Computed values

With LDA, we obtain for LiLuO2 (space group R-3m, no. 166) a unit cell volume (hexagonal axes) of 132.1 Å³ and a number of formula units Z of 3.

Calculations on LuNbO4 (space group I41/amd, no. 141) with r2SCAN yield a unit cell volume of 338.0 Å³ and a number of atoms in the cell of 24.

With r2SCAN, we obtain for TaMn7Si8 (space group R3, no. 146) a conventional cell volume (hexagonal axes, Z = 3) of 583.2 Å³ and a volume per atom of 12.15 Å³.

Calculations on VTaC2 (space group P2/m, no. 10) with MACE-MPA-0 (machine-learned potential) yield a cell volume of 122.5 Å³ and a number of atoms in the cell of 12.

Calculations on HfNi2As2 (space group P-3m1, no. 164) with MACE-MPA-0 (machine-learned potential) yield a conventional cell volume (5 atoms) of 80.26 Å³ and a volume per atom of 16.05 Å³.

Calculations on Hg4Se3S (space group P-43m) with rev-vdW-DF2 yield a unit-cell volume of 237.5 Å³ and a number of formula units Z of 1.

With r2SCAN, we obtain for fcc Ag a volume of the conventional unit cell of 69.26 Å³ and a number of atoms in the cell of 4.

Calculations on PbMgS2 (space group R-3m, no. 166) with PBEsol yield a unit cell volume (hexagonal axes, Z = 3) of 258.3 Å³.

With optB88-vdW, we obtain for inverse spinel NiFe2O4 (space group Imma) a volume of the conventional unit cell (Z = 4) of 286.7 Å³.

With r2SCAN+U, we obtain for MnCrO4 (space group I41/a, no. 88) a unit-cell volume of 449.8 Å³ and a number of atoms in the cell of 48.

With r2SCAN+U, we obtain for layered LiCrO2 (space group R-3m, no. 166) a conventional cell volume (hexagonal axes, Z = 3) of 104.8 Å³.

With MACE-MPA-0 (machine-learned potential), we obtain for CrFe4 (space group C2/m, no. 12) a conventional cell volume of 118.0 Å³ and a number of formula units Z of 2.

Calculations on InGa3Sb4 (space group Amm2) with r2SCAN yield a unit cell volume (16 atoms) of 486.9 Å³.

Calculations on CrRhSn2 (space group P4/mmm, no. 123) with r2SCAN yield a unit cell volume (4 atoms) of 72.96 Å³.

With r2SCAN+rVV10, we obtain for MgIn2SnP4 (space group Pmn21, no. 31) a unit cell volume of 402.4 Å³ and a number of formula units Z of 2.

With HSE06, we obtain for In2Ge2ScGaTe6 (space group C2) a volume of the conventional unit cell of 689.8 Å³ and a number of atoms in the cell of 24.

With PBEsol, we obtain for YNiC2 (space group Amm2) a unit cell volume of 94.51 Å³, a number of atoms in the cell of 8 and a volume per atom of 11.81 Å³.

Calculations on CuNiSe4 (space group C2/m, no. 12) with r2SCAN yield a volume of the conventional unit cell (Z = 2) of 222.0 Å³.

With PBEsol, we obtain for Ag2CdGeSe2Te2 (space group Fmm2) a conventional cell volume (Z = 4) of 907.9 Å³.

Calculations on double perovskite Ba2ScTaO6 (space group Fm-3m, no. 225) with r2SCAN yield a unit-cell volume (Z = 4) of 561.1 Å³.

Calculations on AcO (space group P3m1, no. 156) with r2SCAN+rVV10 yield a unit cell volume of 635.6 Å³ and a number of atoms in the cell of 28.

With r2SCAN, we obtain for ZrO2 (space group P42/nmc, no. 137) a unit cell volume (6 atoms) of 67.80 Å³.

With r2SCAN+rVV10, we obtain for CuAu-ordered Ga2AsP (space group P-4m2) a cell volume V of 85.00 Å³, a number of atoms in the cell of 4 and a volume per atom of 21.25 Å³.

Calculations on lacunar spinel GaMo4S8 (space group F-43m, no. 216) with revPBE yield a unit cell volume (Z = 4) of 965.6 Å³.